Simulation summary

r²SCAN+rVV10 gives Fm-3m CoSi2(111) on Fm-3m Pt(111) a work of separation per unit area of 4.30 J m⁻², a closest atomic contact across the interface of 2.27 Å and a contact potential difference of -0.640 eV.